Computed values

We ran r2SCAN+rVV10 on rhombohedral Bi2Au3NaCs2 in R3m and found that its unit cell volume (hexagonal axes) is 794.4 Å³ and its number of formula units Z is 3.

When LiCa5Zn5Sn in Imm2 is calculated with DFT (PBEsol), the cell volume (Z = 2) is 541.6 Å³.

We ran r2SCAN meta-GGA on cubic Tl7Tm in Fm-3m and found that its unit cell volume (32 atoms) is 890.9 Å³.

When zinc-blende InAs in F-43m is calculated with GFN1-xTB (tight binding), the unit cell volume is 225.4 Å³ and the number of formula units Z is 4.

When orthorhombic Ni5Ru in Amm2 is calculated with MACE-MPA-0 (machine-learned potential), the cell volume V is 137.8 Å³ and the number of formula units Z is 2.

When orthorhombic Cu2SiSe3 in Cmc21 is calculated with PET-OMAD-S (machine-learned potential), the unit cell volume (24 atoms) is 486.4 Å³ and the volume per atom is 20.27 Å³.

We ran Stillinger-Weber (force field) on orthorhombic Zn4STe3 in Amm2 and found that its unit cell volume is 417.5 Å³ and its number of formula units Z is 2.

When rhombohedral PdNa2I6 in R-3 is calculated with rev-vdW-DF2, the cell volume V (hexagonal axes, Z = 3) is 935.4 Å³ and the volume per atom is 34.65 Å³.

When tetragonal CoMn2Ge in I-4m2 is calculated with r2SCAN meta-GGA, the unit-cell volume is 99.60 Å³ and the number of atoms in the cell is 8.

We ran DFT (PBEsol) on Ba2LaRuO6 in P-1 and found that its volume of the unit cell is 154.0 Å³ and its number of atoms in the cell is 10.

When monoclinic Zn10Cs2P3I13 in Cm is calculated with r2SCAN+rVV10, the cell volume V is 1847 Å³ and the number of atoms in the cell is 56.

We ran r2SCAN meta-GGA on monoclinic NiCu2O3 in C2/m and found that its unit cell volume (24 atoms) is 231.1 Å³.

We ran PET-MAD-S 1.6 (machine-learned potential) on Au5SbS4 in P-1 and found that its conventional cell volume (10 atoms) is 223.2 Å³ and its volume per atom is 22.32 Å³.

We ran DFT (PBEsol) on monoclinic ZnCd3Se4 in P21 and found that its unit-cell volume is 426.2 Å³, its number of atoms in the cell is 16 and its volume per atom is 26.64 Å³.

We ran rev-vdW-DF2 on trigonal W2Mo2S7Te in P3m1 and found that its unit cell volume is 225.0 Å³ and its number of formula units Z is 1.

When rhombohedral UMn2CdO6 in R3 is calculated with r2SCAN+U, the cell volume (hexagonal axes, Z = 3) is 392.7 Å³ and the volume per atom is 13.09 Å³.

We ran BLYP on hcp Sc in P63/mmc and found that its cell volume is 49.93 Å³ and its number of atoms in the cell is 2.

We ran rSCAN on hexagonal Sn in P63/mmc and found that its unit-cell volume is 283.6 Å³, its number of atoms in the cell is 8 and its volume per atom is 35.45 Å³.

We ran r2SCAN meta-GGA on orthorhombic Mg2Si5O12 in Ima2 and found that its conventional cell volume is 1091 Å³ and its number of formula units Z is 4.

When monoclinic SnGeO4 in P2/c is calculated with r2SCAN meta-GGA, the cell volume is 125.3 Å³ and the number of atoms in the cell is 12.

When cubic HgSr2Ge in Fm-3m is calculated with r2SCAN meta-GGA, the cell volume (16 atoms) is 475.4 Å³.

We ran r2SCAN+rVV10 on monoclinic Pb2NaBr5 in C2/c and found that its unit cell volume is 943.0 Å³ and its number of atoms in the cell is 32.

We ran r2SCAN meta-GGA on Ac2ZnPb in Fm-3m and found that its unit cell volume is 532.6 Å³, its number of atoms in the cell is 16 and its volume per atom is 33.29 Å³.

When orthorhombic HgK2HCl5 in Cmc21 is calculated with r2SCAN+rVV10, the cell volume (Z = 4) is 898.6 Å³ and the volume per atom is 24.96 Å³.